Q: What does r²SCAN give for Al2CaGe2O8 (P-3)?
A: The vibrational Helmholtz energy A_vib at 50 K is 81 meV atom⁻¹, the vibrational Helmholtz energy A_vib at 100 K is 79 meV atom⁻¹, the vibrational Helmholtz energy A_vib at 200 K is 72 meV atom⁻¹, the vibrational Helmholtz energy A_vib at 298 K is 57 meV atom⁻¹, the vibrational Helmholtz energy A_vib at 600 K is -21 meV atom⁻¹ and the vibrational Helmholtz energy A_vib at 1000 K is -176 meV atom⁻¹.

Q: What does r2SCAN+U give for Mn2Ge3O8 (C2/m)?
A: The vibrational Helmholtz energy A_vib at 50 K is 74 meV atom⁻¹, the vibrational Helmholtz energy A_vib at 100 K is 73 meV atom⁻¹, the vibrational Helmholtz energy A_vib at 200 K is 66 meV atom⁻¹, the vibrational Helmholtz energy A_vib at 298 K is 52 meV atom⁻¹, the vibrational Helmholtz energy A_vib at 600 K is -24 meV atom⁻¹ and the vibrational Helmholtz energy A_vib at 1000 K is -179 meV atom⁻¹.